Calculated properties

GFN1-xTB (tight binding) run on SiGe3C4 (space group P-43m) finished: conventional cell volume = 96.54 Å³, number of formula units Z = 1, volume per atom = 12.07 Å³
DFT-PBEsol run on ZrHfSi2O8 (space group Imm2) finished: conventional cell volume = 246.7 Å³, number of formula units Z = 2
DFT-HSE06 run on Y2CS (space group P63/mmc) finished: conventional cell volume = 152.7 Å³, number of formula units Z = 2
DFT-r2SCAN run on beta-Al2TiO5 (space group Cmcm) finished: conventional cell volume (Z = 4) = 324.2 Å³
DFT-r2SCAN run on Nb5S2 (space group I4/mmm) finished: conventional cell volume (Z = 2) = 245.5 Å³
DFT-PBEsol run on ZrCr2SiC4 (space group P3m1) finished: conventional cell volume (Z = 1) = 91.24 Å³
GAM run on YCu2Ag2Zn2 (space group Imm2) finished: conventional cell volume (14 atoms) = 249.5 Å³
r2SCAN+rVV10 run on ZrBr2Cl (space group Cmcm) finished: conventional cell volume = 467.8 Å³, number of formula units Z = 4, volume per atom = 29.24 Å³
DFT-r2SCAN run on LaRhTe (space group P63/mmc) finished: conventional cell volume = 147.6 Å³, number of formula units Z = 2
DFT-r2SCAN run on Ti3NbNiCu3 (space group Pmm2) finished: conventional cell volume = 113.3 Å³, number of formula units Z = 1
rev-vdW-DF2 run on Tl2Cu2SnS4 (space group Ibam) finished: conventional cell volume (Z = 4) = 820.1 Å³, volume per atom = 22.78 Å³
DFT-PBEsol run on InGa4Al3N8 (space group R3m) finished: conventional cell volume (hexagonal axes) = 552.8 Å³, number of formula units Z = 3